First-principles data

Ni6MoSi6 [P6/mmm]; r²SCAN; unit cell volume: 150.5 Å³; number of atoms in the cell: 13; volume per atom: 11.57 Å³